compound  symmetry  functional  remark  result
IrPdBaSi₂  I-4m2  SCAN+rVV10  -  conventional cell volume 206.4 Å³; number of atoms in the cell 10; volume per atom 20.64 Å³
cuprous selenide  Pn-3m  PBE  -  conventional cell volume 145.0 Å³; number of atoms in the cell 6
hexagonal-diamond germanium  -  PBE  -  conventional cell volume (4 atoms) 95.76 Å³
Cu₃Bi₂Ca₂Sr₂O₁₀  I4/mmm  r2SCAN+U  -  conventional cell volume 530.9 Å³; number of formula units Z 2
Hf2TiSe6  P-31m  r2SCAN+D3(BJ)  -  conventional cell volume 216.4 Å³; number of formula units Z 1
Pb₂GaHg₂Pt  R-3m  SevenNet-0 (machine-learned potential)  doubtful: it relaxed to a cell whose proportions differ from the given one's by over 8%  conventional cell volume (hexagonal axes, 18 atoms) 481.1 Å³
indium niobate  Cmc2₁  SevenNet-0 (machine-learned potential)  -  conventional cell volume 330.5 Å³; number of formula units Z 4
HfY₄N₄  I4/m  r²SCAN  -  conventional cell volume (Z = 2) 282.8 Å³
copper bismuthate  I4/mmm  r²SCAN  -  conventional cell volume 191.9 Å³; number of formula units Z 2; volume per atom 13.71 Å³
Mg4MoSiO9  P-4m2  PBE  -  conventional cell volume (15 atoms) 284.2 Å³
titanium dichloride  Fm-3m  SevenNet-l3i5 (machine-learned potential)  -  conventional cell volume 251.5 Å³; number of atoms in the cell 12
HgCs₂O₂  I4/mmm  r2SCAN+rVV10  -  conventional cell volume 274.1 Å³; number of atoms in the cell 10